Simulation summary

K2NiF4-type Rb2MgF4 (I4/mmm); r²SCAN; unit cell volume (14 atoms) 226.4 Å³
Y6IrCl10 (P-1); r2SCAN+rVV10; unit cell volume 465.3 Å³; number of atoms in the cell 17
hcp Co (P63/mmc); EAM (force field); cell volume V (2 atoms) 22.28 Å³
TlMoO2(PO4) (Fddd); r²SCAN; unit cell volume 2161 Å³; number of formula units Z 16
anticotunnite Na2S; PET-OMat-S (machine-learned potential); unit cell volume 261.1 Å³; number of atoms in the cell 12
Ti2NiLi5 (I4/mmm, tetragonal); MACE-MPA-0 (machine-learned potential); volume of the unit cell 249.8 Å³; number of formula units Z 2; volume per atom 15.61 Å³
AsSeI (Pna21, orthorhombic); r2SCAN+rVV10; unit-cell volume (Z = 4) 360.1 Å³
HgSnS3 (P21/m); r²SCAN; unit cell volume 243.5 Å³; number of formula units Z 2; volume per atom 24.35 Å³
NbN (P63mc, hexagonal); GGA-PBEsol; conventional cell volume 51.43 Å³; number of atoms in the cell 4
MgB2TiO6 (R-3, rhombohedral); MACE-MPA-0 (machine-learned potential); cell volume (hexagonal axes) 283.4 Å³; number of formula units Z 3
V2Ir3Sn (P4/mmm, tetragonal); r2SCAN+SOC; unit-cell volume (Z = 1) 88.58 Å³
NbCuGe (P4/nmm, tetragonal); r²SCAN; conventional cell volume 88.32 Å³; number of atoms in the cell 6